DFT results

B2W3 [P4/mbm]
functional: r2SCAN meta-GGA
reflectance at a wavelength of 450 nm: 54 %
reflectance at a wavelength of 550 nm: 63 %
reflectance at a wavelength of 633 nm: 70 %
reflectance at a wavelength of 650 nm: 71 %

At3CsGe [R3m]
functional: r2SCAN+rVV10 shifted to the HSE06 gap
theoretical blueshift of the absorption onset from the bandgap: 0.02 eV
absorption threshold for vertical transitions at α = 10 μm⁻¹: 1.66 eV
α_direct at λ = 589 nm: 26 per μm
limiting efficiency of a 0.5-micrometre-thick solar cell based on the direct absorption spectrum: 25.8 %

AgS2Ta [P6_3/mmc]
functional: r2SCAN meta-GGA
electric field gradient (EFG) V_zz at silver nuclei: -18.1 ×10²¹ V/m²
EFG asymmetry parameter η at the Ag site: 0.00
electric field gradient (EFG) V_zz at tantalum nuclei: -11.0 ×10²¹ V/m²
EFG asymmetry parameter η at the Ta site: 0.00
size of the Ta NMR quadrupolar coupling C_Q: 843 MHz
position of the highest-frequency peak in the tantalum NQR spectrum: 181 MHz

SrPt3Ge [Cmcm]
functional: r2SCAN meta-GGA
N(E_F): 0.21 per eV per atom

OSc2Se2 [C2/m], at 600 K
functional: r2SCAN meta-GGA
cutoff frequency for 50% of the phonon heat transport in 100 nm grains: 77 cm^-1
cutoff frequency for 90% of the phonon heat transport in 100 nm grains: 211 cm^-1

trigonal F6GeRb2
functional: HSE06 hybrid DFT
theoretical band-gap energy: 8.69 eV

BiO4Sr2 [Pbam]
functional: r2SCAN meta-GGA
plasma energy (minimum over polarisation directions): 1.20 eV
plasma frequency anisotropy ω_p,mid/ω_p,max along the principal axes: 0.53
flat-surface solar absorptance: 83 %
T_vis (daylight, 10 nm thick film): 87 %
plasmonic figure of merit −ε′/ε″ at 633 nm: 0.00
optical reflectivity at a wavelength of 633 nm: 14 %

BaMgSe2 [Pnma]
functional: r2SCAN+rVV10
formation energy from the elements: -1.92 eV per atom

NP2Sc6 [P2_1/c]
functional: r2SCAN meta-GGA
interband ε_2 at 3 eV: 7.3
interband ε_2 at 5 eV: 8.5

Ca2Ge3Ru4SiSr2 [I4mm], +2.4% biaxial strain in the (001) plane
functional: rev-vdW-DF2
D(E) averaged from about 0.4 eV below to about 0.4 eV above E_F: 0.406 states/eV per atom

GaLaPd2 [P6_3/mmc]
functional: r2SCAN meta-GGA
theoretical band-gap energy: 0.00 eV

Sc2VInC [P4/mmm]
functional: r2SCAN meta-GGA
Sc 3d partial density of states at the Fermi level per eV per Sc atom: 0.32
V 3d partial density of states at the Fermi level per eV per V atom: 0.58
In 5s partial density of states at the Fermi level per eV per In atom: 0.006
In 5p partial density of states at the Fermi level per eV per In atom: 0.068
C 2p partial density of states at the Fermi level per eV per C atom: 0.028

CdTe2Zn [Cm], Zn vacancy (VZn), site 2a at 0.49 0 0.49
functional: r2SCAN+rVV10 with HSE06 band edges
(+2/0) level relative to the valence band maximum: 0.01 eV
(+2/0) level's depth below the conduction band minimum: 1.83 eV
(−1/−2) level relative to the valence band maximum: 0.62 eV
(−1/−2) level's depth below the conduction band minimum: 1.22 eV

MgIr2Si2 [I4/mmm]
functional: r2SCAN meta-GGA
Ir 5d partial density of states at the Fermi level per eV per Ir atom: 0.22
Si 3p partial density of states at the Fermi level per eV per Si atom: 0.19

CsScS2 [P63/mmc], -4.5% uniaxial strain along [1-100]
functional: DFT-LDA
ΔE vs. the undeformed cell: 12.69 meV atom⁻¹
uniaxial normal stress (compression negative): -3.716 GPa

C2IrLa [P4_1]
functional: PET-OMat-S (machine-learned potential)
incompressibility: 153 GPa

Rh5Ta [Cmmm]
functional: r2SCAN meta-GGA
total DOS at the Fermi energy calculated with SOC: 0.73 per eV per atom
atomisation energy per atom including spin-orbit effects: 6.05 eV per atom

Si0.5Ge0.22Ti0.22Ba0.06O1.94 glass
functional: r2SCAN+rVV10
remark: a learned potential made the glass
harmonic vibrational heat capacity per unit mass at 100 K: 0.241 kJ/(kg K)
harmonic vibrational heat capacity per unit mass at 150 K: 0.361 kJ/(kg K)
harmonic vibrational heat capacity per unit mass at 200 K: 0.458 kJ/(kg K)
harmonic vibrational heat capacity per unit mass at 250 K: 0.537 kJ/(kg K)
harmonic vibrational heat capacity per unit mass at 300 K: 0.601 kJ/(kg K)
harmonic vibrational heat capacity per unit mass at 400 K: 0.695 kJ/(kg K)

Ba5Ge3F [I4/mcm]
functional: r2SCAN meta-GGA
free-carrier plasma frequency: 1.65 eV
√⟨v_F²⟩: 2.21 ×10⁵ m/s
ρ_0λ product: 47.4 ×10⁻¹⁶ Ω m²
ħω_p,min: 0.76 eV
maximum plasma frequency: 1.95 eV
product of resistivity and electron mean free path along the most favourable axis: 37.0 ×10⁻¹⁶ Ω m²

Br3CuI [P-1]
functional: HSE06 hybrid DFT
theoretical lowest direct bandgap: 1.35 eV

Ba3Ca2O12SrW2 [P1]
functional: the Bethe-Salpeter equation for an X-ray absorption spectrum (on r2SCAN's bands)
remark: at one of O's 12 sites
σ_abs at the first O K-edge XAS peak (BSE): 1.64 Mb

Ca4Nb2O9 [P2_1/c], (001) surface plane, a half-occupied layer of O termination above CaO, from the bulk band edges
functional: r2SCAN meta-GGA
surface electron affinity (EA): 2.99 eV

Ni(001) coating on HfO2(110) (polar orthorhombic hafnia type)
functional: r2SCAN+rVV10 with HSE06 band edges
electron Schottky barrier: 2.97 eV
measured: Ni on HfO2: Schottky barrier for electrons 3.4 eV (ALD film on (100) Si, internal photoemission)

Mg2Sb2Sr [P-3m1]
functional: HSE06 + SOC
600 K conductivity-to-relaxation-time ratio (undoped): 3.8e-05 ×10¹⁸ per Ω m s
900 K conductivity-to-relaxation-time ratio (undoped): 0.0042 ×10¹⁸ per Ω m s

H6Li4Rh [R-3c]
functional: r2SCAN meta-GGA
Rh 4d orbital occupancy per atom: 8.5
centre of gravity of the occupied Rh 4d states with respect to the Fermi energy: -4.71 eV
H 1s orbital occupancy per atom: 1.3
centre of gravity of the occupied H 1s states with respect to the Fermi energy: -6.11 eV

Ba2BiO4 [P1]
functional: HSE06 + SOC
300 K intrinsic carrier concentration: 4.4e+14 per cm³
600 K intrinsic carrier concentration: 3.5e+17 per cm³
900 K intrinsic carrier concentration: 4e+18 per cm³

Pt3SSe9Sn2 [P3m1], neutral Se vacancy (VSe) (site 7 of 9), 45-atom cell, from the pure elements
functional: MACE-MPA-0+D3(BJ) (machine-learned potential)
formation energy: 1.44 eV

wurtzite AlN [P63mc], B on Al's site next to B on Al's site
functional: r2SCAN meta-GGA
remark: some electrons of B_Al–B_Al(-2) may be the host's own
metastable (−1/−2) level relative to the valence band maximum: 4.20 eV

Bi2SeS2 [R-3m], electrons
functional: HSE06 + SOC
absolute Seebeck coefficient S(T = 600 K) at doping level N = 1e+18 cm⁻³: -421 μV K⁻¹
absolute Seebeck coefficient S(T = 600 K) at doping level N = 1e+19 cm⁻³: -237 μV K⁻¹
absolute Seebeck coefficient S(T = 600 K) at doping level N = 1e+20 cm⁻³: -90 μV K⁻¹

CuPt2Sr2 [Immm]
functional: r2SCAN meta-GGA
total DOS at the Fermi energy calculated with SOC: 0.33 per eV per atom

C18H12CrF6 [P-1]
functional: r2SCAN+rVV10
electric field gradient (EFG) V_zz at chromium nuclei: -3.68 ×10²¹ V/m²
EFG asymmetry parameter η at the Cr site: 0.11
size of the Cr NMR quadrupolar coupling C_Q: 13.3 MHz
position of the highest-frequency peak in the chromium NQR spectrum: 6.68 MHz

KLi2Ag2NBr2 [R-3m]
functional: r2SCAN meta-GGA
remark: doubtful: the cell and its end members may not have kept one structure
mixing enthalpy with respect to R-3m KLi4NBr2 and R-3m KAg4NBr2: 43.03 meV atom⁻¹